Simulation summary

HfPdSi (Pnma) | PET-OMAD-S (machine-learned potential) | unit cell volume 189.3 Å³ | number of atoms in the cell 12 | volume per atom 15.77 Å³
CdSnO₃ (C2/m) | PET-OMAD-S (machine-learned potential) | unit cell volume 266.3 Å³ | number of atoms in the cell 20
NbTc₂Si (P4₂/n) | PBEsol | unit cell volume (32 atoms) 470.1 Å³ | volume per atom 14.69 Å³
AuCd-type MoPt | MACE-MPA-0 (machine-learned potential) | unit cell volume (4 atoms) 60.82 Å³ | volume per atom 15.20 Å³
ThRhSi₃ (I4mm) | PET-MAD-S 1.6 (machine-learned potential) | unit cell volume (Z = 2) 173.6 Å³
Ag4V2O7 (Pbca) | HSE06+D3 | unit cell volume (208 atoms) 2791 Å³
Mo3Cu (P2/m) | r²SCAN | unit cell volume (4 atoms) 59.20 Å³
Y₅Mg₄Pt₂ (Pbam) | r²SCAN | unit cell volume 552.9 Å³ | number of formula units Z 2